Calculated properties

When Cu4(SO4)Te [P4/n, No. 85] is calculated with PET-MAD, harmonic, at constant volume, on a structure that the potential relaxed and DFT didn't, the lattice specific heat Cv at 298 K (harmonic phonons, ML potential) is 196 J/(mol K). When ZrV2O5 [Cmcm, No. 63] is calculated with PET-OMat, harmonic, at constant volume, on a structure that the potential relaxed and DFT didn't, the lattice specific heat Cv at 298 K (harmonic phonons, ML potential) is 154.4 J/(mol K). We ran a learned potential, harmonic, at constant volume, without any electrons' part, on a structure that the potential relaxed and DFT didn't on Sr7Mg5Cd12As16 [C2/m, No. 12] (element: Mg) and found that its lattice specific heat Cv at 298 K (harmonic phonons, ML potential) is 956 J/(mol K). We ran a learned potential, harmonic, at constant volume, without any electrons' part, on a structure that the potential relaxed and DFT didn't on B4CN2 [Imma, No. 74] and found that its lattice specific heat Cv at 298 K (harmonic phonons, ML potential) is 66.5 J/(mol K). We ran PET-MAD, harmonic, at constant volume, on a structure that the potential relaxed and DFT didn't on Mo2SiO5 [P-1] and found that its lattice specific heat Cv at 298 K (harmonic phonons, ML potential) is 140.8 J/(mol K). We ran a learned potential, harmonic, at constant volume, without any electrons' part, on a structure that the potential relaxed and DFT didn't on Y5Mg4Ru4 [I4/m, No. 87] (element: Ru) and found that its lattice specific heat Cv at 298 K (harmonic phonons, ML potential) is 307 J/(mol K). We ran PET-MAD, harmonic, at constant volume, on a structure that the potential relaxed and DFT didn't on Ge3MoN3 [P-1] and found that its lattice specific heat Cv at 298 K (harmonic phonons, ML potential) is 130.2 J/(mol K). We ran a learned potential, harmonic, at constant volume, without any electrons' part, on a structure that the potential relaxed and DFT didn't on ScNb(PO4)2(SO4) [Cc, No. 9] and found that its lattice specific heat Cv at 298 K (harmonic phonons, ML potential) is 269 J/(mol K). When Ca6Se3F8 [Pmm2] is calculated with a learned potential, harmonic, at constant volume, without any electrons' part, on a structure that the potential relaxed and DFT didn't, the lattice specific heat Cv at 298 K (harmonic phonons, ML potential) is 381 J/(mol K). We ran PET-MAD, harmonic, at constant volume, on a structure that the potential relaxed and DFT didn't on RuIrTaSe6 [Pmn21, No. 31] and found that its lattice specific heat Cv at 298 K (harmonic phonons, ML potential) is 212.4 J/(mol K). We ran a learned potential, harmonic, at constant volume, without any electrons' part, on a structure that the potential relaxed and DFT didn't on PdF2-type zinc(II) fluoride (ZnF2) and found that its lattice specific heat Cv at 298 K (harmonic phonons, ML potential) is 63.9 J/(mol K). Experiment gives ZnF2 (P42/mnm) a heat capacity of 65.7 J/(mol K) (298 K). We ran a learned potential, harmonic, at constant volume, without any electrons' part, on a structure that the potential relaxed and DFT didn't on BaPd2P4 [I4/mmm, No. 139] (element: Ba) and found that its lattice specific heat Cv at 298 K (harmonic phonons, ML potential) is 155.4 J/(mol K). We ran PET-MAD, harmonic, at constant volume, on a structure that the potential relaxed and DFT didn't on Mg3B2N4 [Ccce, No. 68] and found that its lattice specific heat Cv at 298 K (harmonic phonons, ML potential) is 147.6 J/(mol K). When Ta4NiSi [I422, No. 97] is calculated with a learned potential, harmonic, at constant volume, without any electrons' part, on a structure that the potential relaxed and DFT didn't, the lattice specific heat Cv at 298 K (harmonic phonons, ML potential) is 138.0 J/(mol K). When In2GeSe5 [Cmc21, No. 36] is calculated with PET-MAD, harmonic, at constant volume, on a structure that the potential relaxed and DFT didn't, the lattice specific heat Cv at 298 K (harmonic phonons, ML potential) is 190.4 J/(mol K). When V2AuGe [I4/mmm, No. 139] is calculated with PET-OMat, harmonic, at constant volume, on a structure that the potential relaxed and DFT didn't, the lattice specific heat Cv at 298 K (harmonic phonons, ML potential) is 94.0 J/(mol K). We ran PET-MAD, harmonic, at constant volume, on a structure that the potential relaxed and DFT didn't on MoAu3P2 [Pm, No. 6] and found that its lattice specific heat Cv at 298 K (harmonic phonons, ML potential) is 137.4 J/(mol K). When CaZn3S4 [Pmn21, No. 31] is calculated with PET-MAD, harmonic, at constant volume, on a structure that the potential relaxed and DFT didn't, the lattice specific heat Cv at 298 K (harmonic phonons, ML potential) is 181.6 J/(mol K). When CrMnAsF [Pmmn, No. 59] is calculated with PET-OMat, harmonic, at constant volume, on a structure that the potential relaxed and DFT didn't, the lattice specific heat Cv at 298 K (harmonic phonons, ML potential) is 94.0 J/(mol K). When Zn24Ga24PO24N23 [Cm, No. 8] is calculated with a learned potential, harmonic, at constant volume, without any electrons' part, on a structure that the potential relaxed and DFT didn't, the lattice specific heat Cv at 298 K (harmonic phonons, ML potential) is 1795 J/(mol K). We ran PET-MAD, harmonic, at constant volume, on a structure that the potential relaxed and DFT didn't on GaAlBN3 [P1, No. 1] and found that its lattice specific heat Cv at 298 K (harmonic phonons, ML potential) is 84.6 J/(mol K). When LaNbO3 [Pma2, No. 28] is calculated with PET-MAD, harmonic, at constant volume, on a structure that the potential relaxed and DFT didn't, the lattice specific heat Cv at 298 K (harmonic phonons, ML potential) is 100.0 J/(mol K). When BaMgSn2Se6 [I4/mcm, No. 140] is calculated with PET-MAD, harmonic, at constant volume, on a structure that the potential relaxed and DFT didn't, the lattice specific heat Cv at 298 K (harmonic phonons, ML potential) is 237 J/(mol K). We ran a learned potential, harmonic, at constant volume, on a structure that the potential relaxed and DFT didn't on CsMnVO4 [R-3, No. 148] and found that its lattice specific heat Cv at 298 K (harmonic phonons, ML potential) is 137.2 J/(mol K).